{"compound": "CsPbBO3", "space_group": "P213", "method": "r2SCAN", "elastic shear modulus [GPa]": 2.8, "elastic modulus (E) [GPa]": 8.0, "lateral contraction ratio ν": 0.42, "D_calc [g/cc]": 5.14, "inverse volume compressibility [GPa]": 17.3, "elastic anisotropy index Aᵁ": 0.58}
{"compound": "Sc5RhZn4", "space_group": "P4/mmm", "method": "HSE06", "remark": "doubtful: it includes the strain energy of another functional's geometry", "E_f [eV atom⁻¹]": -0.57}
{"compound": "MgNi3Al2", "space_group": "P4/mmm", "method": "r2SCAN", "real permittivity ε′ at 633 nm": -2.8, "ε″(633 nm)": 9.3}
{"compound": "NbCuZn", "space_group": "P-6m2", "system": "on the lattice of NbIrZn", "method": "HSE06", "remark": "without LO-TO splitting", "highest optical phonon frequency at Γ [cm^-1]": 230}
{"compound": "KBi(CO3)2", "space_group": "C2/c", "method": "r2SCAN shifted to the HSE06 gap", "direct-transition absorption onset at α = 1 × 10⁴ cm⁻¹ [eV]": 5.87, "calculated absorption onset energy minus bandgap [eV]": 0.11, "direct-transition absorption onset at α = 10 × 10⁴ cm⁻¹ [eV]": 6.05, "direct contribution to the absorption coefficient at 589 nm [per μm]": 0.00, "photovoltaic efficiency limit of a 0.5 μm film from direct optical transitions [%]": 0.0}
{"compound": "C11H18CdO10", "space_group": "P-1", "method": "r2SCAN with spin–orbit coupling", "hole-band spin splitting [meV]": 0.00, "valence-band linear Rashba/Dresselhaus spin-splitting coefficient [eV Å]": 0.00, "spin-splitting energy ΔE (CB) [meV]": 0.00, "conduction-band spin-splitting coefficient α [eV Å]": 0.00}
{"compound": "KSr(CO3)F (potassium strontium fluorocarbonate)", "space_group": "P-6m2", "method": "r2SCAN", "effective mass of electrons [m_e]": 0.62}
{"compound": "AgAlSi3O8", "space_group": "P-1", "system": "at 300 K", "method": "r2SCAN", "third-order anharmonic force in classically sampled thermal configurations as a percent of the harmonic force": 14}
{"compound": "Ba4YMn3O12", "space_group": "R-3m", "method": "HSE06", "calculated energy gap [eV]": 0.25}
{"compound": "Te2SeO9", "space_group": "P-3c1", "method": "HSE06", "calculated minimum direct band gap [eV]": 2.79}
{"compound": "Ba2HfZrSe6", "space_group": "Fm-3m", "method": "HSE06", "calculated minimum direct band gap [eV]": 0.78, "bandgap calculated with spin–orbit coupling (SOC) [eV]": 0.66, "calculated smallest direct gap including spin–orbit coupling (SOC) [eV]": 0.66}
{"compound": "a-Al2O3–P2O5 (70 mol% Al2O3, 30 mol% P2O5)", "method": "r2SCAN+rVV10", "remark": "a learned potential made the glass", "material density [g/cc]": 2.87}
{"compound": "ThRu2P2", "space_group": "Pnma", "method": "r2SCAN", "D_calc [g/cc]": 10.03, "E_hull (compound itself excluded from the hull) [meV atom⁻¹]": -32, "cohesive energy of the solid [eV atom⁻¹]": 6.20}
{"compound": "MgTiPd2Bi2", "space_group": "I-42d", "method": "r2SCAN", "absolute value of eQV_zz/h at the titanium nucleus [MHz]": 2.49, "maximum titanium nuclear quadrupole resonance (NQR) frequency [MHz]": 0.533, "principal component of the electric field gradient at the bismuth site [×10²¹ V/m²]": -9.90, "asymmetry parameter η of the Bi EFG tensor": 0.49, "absolute value of eQV_zz/h at the bismuth nucleus [MHz]": 101, "maximum bismuth nuclear quadrupole resonance (NQR) frequency [MHz]": 16.5}
{"compound": "Fe4CoPt3B4", "space_group": "Amm2", "method": "PBEsol+DMFT", "largest paramagnetic-state d-shell local moment at long times [μB]": 2.265, "highest instantaneous on-site magnetic moment of the d electrons [μB]": 2.591}
{"compound": "Ba2Y3Se6", "space_group": "C2/m", "method": "r2SCAN+rVV10", "C11 [GPa]": 87.5, "C12 [GPa]": 25.5, "C13 [GPa]": 33.3, "C22 [GPa]": 88.1, "C23 [GPa]": 33.5, "C33 [GPa]": 84.4}
{"compound": "Cr3GeC", "space_group": "Cmcm", "method": "PBEsol", "elastic shear modulus [GPa]": 117, "elastic modulus (E) [GPa]": 298}
{"compound": "Cu5NiS4", "space_group": "Pmmn", "method": "r2SCAN", "plasma frequency [eV]": 2.27, "root-mean-square Fermi velocity [×10⁵ m/s]": 2.76, "interconnect figure of merit ρλ [×10⁻¹⁶ Ω m²]": 28.5, "minimum unscreened plasma frequency [eV]": 1.87, "maximum plasma energy ħω_p [eV]": 2.48, "resistivity–mean free path product along the best axis [×10⁻¹⁶ Ω m²]": 24.0}
{"compound": "Y4ZnC2Bi", "space_group": "P-6m2", "method": "r2SCAN", "incompressibility [GPa]": 77}
{"compound": "CaOsSi", "space_group": "P4/nmm", "method": "r2SCAN", "Os 5d orbital occupancy per atom": 7.5, "EF-referenced center of mass of the occupied Os 5d partial DOS [eV]": -2.53, "Si 3p orbital occupancy per atom": 3.2, "EF-referenced center of mass of the occupied Si 3p partial DOS [eV]": -3.42}
{"compound": "Mo (molybdenum)", "system": "+1.5% uniaxial strain along [001]", "method": "PBEsol", "product of resistivity and electron mean free path in the ab plane [10⁻¹⁶ Ω m²]": 5.900, "ρ0λ along c [10⁻¹⁶ Ω m²]": 6.033, "E_strain [meV atom⁻¹]": 4.778, "uniaxial stress σ (positive in tension) [GPa]": 6.221}
{"compound": "MnRhPt2", "space_group": "P4/mmm", "method": "r2SCAN", "density of states at the Fermi energy including spin-orbit interaction [per eV per atom]": 0.77, "binding energy per atom relative to free atoms (SOC included) [eV atom⁻¹]": 5.13}
{"compound": "ZnTe", "space_group": "F-43m", "system": "Te vacancy", "method": "HSE06", "remark": "v_Te can rearrange into a lower defect; shallow levels aren't counted", "most positive stable charge state [e]": 2, "lowest stable charge state [e]": 0}
{"compound": "La5NiSn2", "space_group": "Pbam", "method": "r2SCAN", "E_f [eV atom⁻¹]": -0.65}
{"compound": "InAl5As5Sb", "space_group": "Cm", "method": "evGW0@r2SCAN", "calculated direct band gap [eV]": 1.990}
{"compound": "MnIr2", "space_group": "Cm", "method": "r2SCAN", "remark": "metallic, and in good metals electrons carry most of the heat", "B/G": 1.85, "longitudinal wave speed cL [km s⁻¹]": 5.00, "transverse sound velocity [km s⁻¹]": 2.80, "vm [km s⁻¹]": 3.12, "Debye temperature θD [K]": 385, "κph,min [W m-1 K-1]": 1.0}
{"compound": "Zr3O", "space_group": "R-3c", "method": "r2SCAN", "incompressibility [GPa]": 139}
{"compound": "Zn4As2P", "space_group": "Fd-3m", "method": "r2SCAN", "minimum Zn–P interatomic distance [angstrom]": 2.32, "minimum Zn–As interatomic distance [angstrom]": 2.55}
{"compound": "PrRu4B4", "space_group": "I41/acd", "method": "r2SCAN", "plasma frequency [eV]": 2.34, "root-mean-square Fermi velocity [×10⁵ m/s]": 1.74, "interconnect figure of merit ρλ [×10⁻¹⁶ Ω m²]": 16.9, "minimum unscreened plasma frequency [eV]": 1.58, "maximum plasma energy ħω_p [eV]": 2.64, "resistivity–mean free path product along the best axis [×10⁻¹⁶ Ω m²]": 13.4}
{"compound": "BaS7", "space_group": "C2", "method": "r2SCAN", "D_calc [g/cc]": 2.60, "E_hull (compound itself excluded from the hull) [meV atom⁻¹]": 36, "cohesive energy of the solid [eV atom⁻¹]": 3.44}
{"compound": "ScPt2", "space_group": "I4/mmm", "method": "HSE06", "remark": "doubtful: it includes the strain energy of another functional's geometry", "E_f [eV atom⁻¹]": -1.06}
{"compound": "Y2AgAu3Zn4", "space_group": "P-4m2", "method": "r2SCAN", "plasma frequency [eV]": 5.49, "root-mean-square Fermi velocity [×10⁵ m/s]": 7.01, "interconnect figure of merit ρλ [×10⁻¹⁶ Ω m²]": 11.7, "minimum unscreened plasma frequency [eV]": 4.22, "maximum plasma energy ħω_p [eV]": 6.03, "resistivity–mean free path product along the best axis [×10⁻¹⁶ Ω m²]": 9.83}